First-principles data

1T-HfS2 (P-3m1) by r2SCAN+rVV10 → single-axis rms displacement u_rms (Hf, 298 K) 0.093 Å, single-axis rms displacement u_rms (S, 298 K) 0.090 Å